Calculated properties

(111) SrRh2B2 surface (space group Fddd), top layer Sr, then B | DFT-r2SCAN | surface energy: 1.22 J m⁻²
(010) Cd(H2PO3)2·H2O surface (space group P-1), top layer H, then O | r²SCAN+rVV10 | surface energy: 0.31 J m⁻²
(150) Zr2ZnN surface (space group Cmcm) | DFT-r2SCAN | surface energy: 1.62 J m⁻²
(001) LaIn3Bi2 surface (space group C2/c), film thickness 9.2 Å | WC (remark: doubtful: it includes the strain energy of another functional's geometry) | surface energy: 0.44 J m⁻²
V5Rh3 (space group P-4m2), (112) surface | DFT-r2SCAN | surface energy: 2.78 J m⁻²
(100) Gd3GaO surface (space group Pnma) | DFT-r2SCAN | surface energy: 1.02 J m⁻²
(100) ScRh2Si surface (space group I4/mmm), film thickness 6.2 Å | DFT-PBEsol | surface energy: 1.87 J m⁻²
(101) Ba8Ca surface (space group I4/mmm), film thickness 11.2 Å | PET-MAD-S 1.6 (machine-learned potential) | surface energy: 0.36 J m⁻²
(112) Y4Hf3O12 surface (space group P-1), top layer O, then O and 4 O | DFT-r2SCAN | surface energy: 0.98 J m⁻²
(001) SrCd2O3 surface (space group Cmcm) | DFT-r2SCAN | surface energy: 0.52 J m⁻²
(11-20) Sn2AsTe surface (space group R-3m), film thickness 8.4 Å | MACE-MPA-0 (machine-learned potential) | surface energy: 0.23 J m⁻²
(11-20) Zn2SiO4 surface (space group R-3), top layer half a layer of O, then 2 O and Zn2Si | DFT-r2SCAN | surface energy: 1.14 J m⁻²